First-principles data

rutile TiO2
functional: GGA-PBE
average high-frequency dielectric constant: 7.924
zero-frequency electronic refractive index (directional average): 2.815
measured: electronic permittivity = 7.37 (rutile, weighted mean over directions), refractive index = 2.9 (rutile, larger of the two principal indices)

tetragonal GaAl2As2Sb (space group I-4m2)
functional: GGA-PBEsol
remark: doubtful
average high-frequency dielectric constant: 12.48
directionally averaged lattice thermal conductivity κ_L at room temperature: 26.84 W m-1 K-1
lattice thermal conductivity κ_⊥ (normal to c) at room temperature: 30.22 W m-1 K-1
κ_ph ∥ c at room temperature: 20.08 W m-1 K-1
average lattice thermal conductivity of the isotopically pure crystal at room temperature: 27.22 W m-1 K-1
zero-frequency electronic refractive index (directional average): 3.533

InAl2As2Sb (space group I-4m2)
functional: GGA-PBEsol
remark: doubtful
average high-frequency dielectric constant: 12.72
directionally averaged lattice thermal conductivity κ_L at room temperature: 19.89 W m-1 K-1
lattice thermal conductivity κ_⊥ (normal to c) at room temperature: 22.51 W m-1 K-1
κ_ph ∥ c at room temperature: 14.66 W m-1 K-1
average lattice thermal conductivity of the isotopically pure crystal at room temperature: 20.04 W m-1 K-1
zero-frequency electronic refractive index (directional average): 3.567

trigonal Cs3Br2Cl (space group P-3m1)
functional: DFT-LDA
average high-frequency dielectric constant: 3.315
zero-frequency electronic refractive index (directional average): 1.821
optical anisotropy Δn (n_e − n_o): 0.000

cubic Sr2ZrSnO6 (space group Fm-3m)
functional: GGA-PBEsol
average high-frequency dielectric constant: 4.311
zero-frequency electronic refractive index (directional average): 2.076
optical anisotropy Δn (n_e − n_o): 0.000

cubic Na4HCl3 (space group Pm-3m)
functional: GGA-PBEsol
average high-frequency dielectric constant: 2.688
zero-frequency electronic refractive index (directional average): 1.639
optical anisotropy Δn (n_e − n_o): 0.000

trigonal GaBP2 (space group P3m1)
functional: GGA-PBEsol
remark: doubtful
average high-frequency dielectric constant: 10.50
zero-frequency electronic refractive index (directional average): 3.241

rhombohedral ZnCS3 (space group R-3c)
functional: GGA-PBEsol
remark: doubtful
average high-frequency dielectric constant: 9.448
zero-frequency electronic refractive index (directional average): 3.074

InBN2 (space group P-4m2)
functional: GGA-PBEsol
remark: doubtful
average high-frequency dielectric constant: 8.492
zero-frequency electronic refractive index (directional average): 2.914

HfO2 (space group P42/nmc)
functional: GGA-PBEsol
average high-frequency dielectric constant: 5.133
zero-frequency electronic refractive index (directional average): 2.266
optical anisotropy Δn (n_e − n_o): -0.104
measured: HfO2 (phase not stated): electronic permittivity = 4 (refractive index squared), refractive index = 1.95 (infrared)

cubic ordered AlAs0.75P0.25 (space group P-43m)
functional: GGA-PBEsol
remark: doubtful
average high-frequency dielectric constant: 9.215
zero-frequency electronic refractive index (directional average): 3.036

cubic K4IF3 (space group Pm-3m)
functional: GGA-PBEsol
average high-frequency dielectric constant: 2.197
zero-frequency electronic refractive index (directional average): 1.482
optical anisotropy Δn (n_e − n_o): 0.000